r2SCAN predicts that Cs<sub>3</sub>F<sub>7</sub>La (Cm) has a magnetic moment per formula unit of 1.00 μB. PBEsol predicts that ScNi (Pm-3m) has a net magnetic moment of 0.00 μB per formula unit. HSE06+D3 predicts that Cd<sub>3</sub>SeTe<sub>2</sub> (Cc) has a magnetic moment of 0.00 μB/formula unit. PBE gives V3Mn20C6 (Fm-3m) (remark: another spin order may be lower) a total magnetic moment per formula unit of 14.38 μB. r2SCAN+U predicts that Ba<sub>7</sub>CaO<sub>48</sub>W<sub>16</sub> (C2/m) (remark: the magnetic order is undecided) has a magnetic moment per formula unit of 16.00 μB. AM05 gives Al<sub>2</sub>CoRu<sub>2</sub> (I4/mmm) (remark: another spin order may be lower) a net moment per formula unit of 2.70 μB. r2SCAN gives LuTiTaO6 (Pna21) a total magnetic moment of 0.00 μB per formula unit. r2SCAN gives ReCoNi4 (P-6) a magnetic moment of 0.00 μB/formula unit. rev-vdW-DF2 predicts that cubic GeTe (Fm-3m) has a total magnetic moment per formula unit of 0.00 μB. r2SCAN gives Cr<sub>6</sub>FePt<sub>5</sub> (Immm) (remark: doubtful; another spin order may be lower) a net moment per formula unit of 7.23 μB. PBE+U gives AgMnO<sub>3</sub>Rb (Pna2<sub>1</sub>) (remark: another spin order may be lower) a net magnetic moment of 3.0 μB/formula unit. r2SCAN predicts that Ag<sub>3</sub>Ba<sub>6</sub>Pd (P2<sub>1</sub>/c) has a magnetic moment of 0.38 μB per formula unit. HSE06 predicts that BiRb<sub>3</sub> (P6<sub>3</sub>/mmc) has a magnetic moment of 0.00 μB/formula unit. r2SCAN gives AlGeMnSm (Cmcm) (remark: 4f moments left out) a magnetic moment per formula unit of 0.00 μB. r2SCAN+U gives FeAlN2F6 (Ima2) a total magnetic moment of 0.00 μB/formula unit. r2SCAN predicts that O<sub>7</sub>P<sub>2</sub>Th (P2<sub>1</sub>2<sub>1</sub>2<sub>1</sub>) has a total magnetic moment per formula unit of 0.00 μB.